According to r2SCAN+rVV10, the ZrGe(110) (Pnma)/Bi2OS2(001) (P4/nmm) interface has a shortest interfacial contact distance of 2.46 Å and a potential step due to the interface dipole of -0.235 eV. According to r²SCAN, Au2 Bi1 Mg1 [P4/mmm, #123] has a DOS at E_F with SOC of 0.31 per eV per atom. According to HSE, As at the O position (As_O) in Zr0.3333O0.6667 glass (remark: this method missed its lab check; a learned potential made the glass; only 3 of 6 sites gave a value) has a standard deviation of the vertical +1 → 0 trap level above the valence band edge, taken over sites of 0.07 eV. At the r²SCAN level, N3 Na2 Re1 [Cmc21, #36] shows a mean Na Bader volume of 9.4 Å3, a mean Re Bader volume of 13.7 Å3 and a mean N Bader volume of 21.1 Å3. According to r²SCAN, Au2 B2 S3 Se1 [C2, #5] has a refractive index n for polarisation along θ = 36° from z, φ = 0° from x of 2.887, a n_b of 3.079 and a refractive index n for polarisation along θ = 54° from z, φ = 180° from x of 3.241. At the r²SCAN level, lanthanum magnesium titanate [P21/c, #14] shows a calculated density of 6.06 g cm⁻³, an E_compound − E_competing phases of -29 meV/atom and a cohesive energy of the solid of 6.70 eV per atom. According to r²SCAN, Ca1 F8 Zn3 [Cm, #8] has a C46 of 1.1 GPa. According to diffusion Monte Carlo on cohesion (with LDA's fixed nodes, against r2SCAN), Ca2C2Te [R-3m] has a DMC correction to the cohesive energy of 0.03 eV per atom.